Calculated properties

According to r²SCAN shifted to the HSE06 gap, Nb2Ba6O11 (No. 1) has a refractive index for 589 nm light polarised at an angle of 23° to the b-axis of 2.02, a RI at 589 nm (vibration direction 51° from a) of 2.03 and an index of refraction at 589 nm almost perpendicular to the ab-plane of 2.04.